compound, space group, system, functional, remark, result
As2 Cu1 In3 Se2, P4̄m2, -, DFT-PBEsol, -, elastic stiffness coefficient c44 31.58 GPa; VRH Poisson's ratio 0.322; polycrystalline longitudinal elastic wave velocity v_l 3.985 km/s; polycrystalline transverse sound velocity 2.041 km/s; θ_D^el 229.2 K
Ca4PdAu3, Pmm2, -, DFT-r2SCAN, -, density of states at the Fermi level 0.41 per eV per atom
Os7 Si6 U4, I4/mmm, -, DFT-r2SCAN, -, ρ_calc 14.16 g/cm³; decomposition energy (negative if stable) 42 meV atom⁻¹; cohesion energy 6.86 eV/atom; density of states at the Fermi energy 0.65 per eV per atom
C1 Ga1 Ru1 Y2, P4/mmm, -, DFT-r2SCAN, -, mean Bader charge on yttrium atoms 1.68 e; mean Bader charge on ruthenium atoms -0.56 e; mean Bader charge on gallium atoms -1.22 e; mean Bader charge on carbon atoms -1.59 e
pseudobrookite Sc₂TiO₅, -, -, a symmetry test for piezoelectricity, -, "(e31,f²/ε)_max 0.0 GPa; hydrostatic piezoelectric strain constant 0.0 pC/N; maximum shear-mode piezoelectric charge coefficient 0.0 pC/N; largest squared coupling factor of the thickness-shear mode 0.0 %"
SnGeTeSe, R3m, -, DFT-HSE06, -, theoretical direct gap E_g^dir 1.20 eV; theoretical SOC-corrected band gap 0.00 eV
Mg3SeS2, Cc, -, DFT-r2SCAN, signs depend on the cell's orientation, bare electronic contribution to r33 0.60 pm/V; bare electronic contribution to r21 0.41 pm/V; bare electronic contribution to r62 0.41 pm/V; bare electronic contribution to r11 -0.41 pm/V; bare electronic contribution to r13 -0.29 pm/V; bare electronic contribution to r23 -0.29 pm/V
Be1 Mg1 S2, I4̄2d, -, DFT-r2SCAN, -, V/N 18.1 Å^3/atom
K2In2O2TeS, Pmm2, -, DFT-PBEsol, -, V/N 26.2 Å^3/atom
Sr2Ni2In5Sn, C2, -, HSEsol, -, "near-Fermi-level density of states (DOS, window half-width ≈ 0.4 eV) 0.385 states/eV per atom"
Cl12 Cs7 Np3 O6, I4̄3d, -, r2SCAN+rVV10, -, shortest Np–O bond length 1.78 Å; shortest Np–Cl bond length 2.69 Å; shortest Cs–O bond length 3.11 Å; shortest Cs–Cl bond length 3.48 Å
V2P5O16, P2/c, -, r2SCAN+U, -, elastic stiffness C46 5.3 GPa
Cs2 Hg1 O2, I4/mmm, p-type conduction, HSE06 with spin–orbit coupling, -, "Seebeck coefficient (1e+18 cm⁻³ doping, 900 K) 823 μV K⁻¹; Seebeck coefficient (1e+19 cm⁻³ doping, 900 K) 624 μV K⁻¹; Seebeck coefficient (1e+20 cm⁻³ doping, 900 K) 426 μV K⁻¹; Seebeck coefficient (1e+21 cm⁻³ doping, 900 K) 230 μV K⁻¹"
Ba3 Ir1 O6 Sc1, R3̄c, -, DFT-r2SCAN, -, 5p-projected electron count per Ba site in the occupied bands 5.8; occupied Ba 5p band centre relative to the VBM -12.23 eV; 3d-projected electron count per Sc site in the occupied bands 1.2; occupied Sc 3d band centre relative to the VBM -3.58 eV; 5d-projected electron count per Ir site in the occupied bands 7.1; occupied Ir 5d band centre relative to the VBM -2.43 eV
ordered Hf₀.₅Ti₀.₅S₂, Pmn2₁, -, DFT-r2SCAN, -, harmonic mean of the directional hole effective masses 0.918 m_0
Hf5 Ru6 Sn1, Immm, -, DFT-r2SCAN, -, position of the reflectivity dip 460 nm; dip reflectance 46 %
Co2 Nb1 Si2, I4/mmm, -, SCAN, -, "near-Fermi-level density of states (DOS, window half-width ≈ 0.2 eV) 0.431 states/eV per atom"
F1 H1 Hg1 O1, P2₁2₁2₁, "cadmium on the mercury site, substitution level 1/8", SCAN+rVV10, doubtful: it includes the strain energy of another functional's geometry, substitution energy -2.31 eV
ordered InGa₀.₅Al₀.₅O₃, Cm, -, mBJ, doubtful, harmonic mean of the directional hole effective masses 2.422 m_0
Co1 O6 Pt1 Sb1, P3̄1c, -, DFT-HSE06, -, magnitude of the largest Co magnetic moment within atomic spheres 3.15 μ_B; magnitude of the largest O magnetic moment within atomic spheres 0.12 μ_B
La1 Mg1 Rh2, P4/mmm, -, DFT-r2SCAN, -, elastic stiffness C11 138 GPa; elastic stiffness C12 82.9 GPa; elastic stiffness C13 80.8 GPa; elastic stiffness C33 170 GPa; elastic stiffness C44 34.2 GPa; elastic stiffness C66 63.1 GPa
Au3 Pd2 Zn4, C2/m, -, DFT-r2SCAN, -, imaginary part of the interband dielectric function at 0.5 eV 49; imaginary part of the interband dielectric function at 0.75 eV 31; imaginary part of the interband dielectric function at 1 eV 25; imaginary part of the interband dielectric function at 1.25 eV 17; imaginary part of the interband dielectric function at 1.5 eV 14; imaginary part of the interband dielectric function at 2 eV 8.9
a-ZrO₂-SiO₂ (molar ratio 67:33), -, -, r2SCAN+rVV10, a learned potential made the glass, volumetric mass density 4.387 g/cm³; tensile modulus 104.531 GPa; mean coordination of the cations 5.535; mean bond length 2.011 Å; ΔE_form -3.397 eV/atom
Al5 C3 N1, P6₃mc, uniaxial [112̄0] strain of -1%, DFT-r2SCAN, -, average transverse strain 0.213 %
Al2 C4 Mo1 Ti5, P3m1, -, DFT-r2SCAN, -, ρ_calc 4.836 g/cm³; average nearest-neighbor distance 2.220 Å; lattice parameter a 3.057 Å; unit cell dimension c 18.55 Å; ⟨d⟩ from the Mo site to its 3 NNs 2.103 Å
Co2 Hf3 Zr4, C2/m, -, DFT-r2SCAN, -, EFG V_zz (Co) 6.77 ×10²¹ V/m²; asymmetry parameter η of the Co EFG tensor 0.46; magnitude of the Co quadrupole coupling constant 68.8 MHz; highest nuclear quadrupole resonance frequency of cobalt 14.4 MHz
Cs2CaCd2O4, C2/m, "N substituting for O (6-fold site), 1 in 12", DFT-r2SCAN, -, total spin moment m_s of the cell 1 μ_B; highest spin magnetic moment among all atomic sites 0.765 μ_B
B19 MoIr, Pmma, -3% uniaxial strain along [001], DFT (LDA), -, frequency of the lowest Γ-point optical mode (negative values denote imaginary frequencies) 100.0 1/cm
CaMo2Ge2C, P4/mmm, -, DFT-r2SCAN, -, R at λ = 450 nm 44 %; R at λ = 550 nm 54 %; R at λ = 633 nm 53 %; R at λ = 650 nm 54 %
barium indate, Pmm2, "neutral oxygen vacancy defect (site 4 of 4), relative to the pure elements, supercell of 36 atoms", DFT-PBEsol, -, formation energy 2.65 eV
La5Mg8Si8, C2/m, -, DFT-r2SCAN, -, formation energy from the elements -0.54 eV/atom
Bi4 Ni4 Ti3, I4̄2m, -, r2SCAN with spin–orbit coupling, -, valence-band spin splitting Δ_v 29 meV; valence-band spin-splitting coefficient α 0.42 eV Å; spin-splitting energy ΔE (CB) 0.00 meV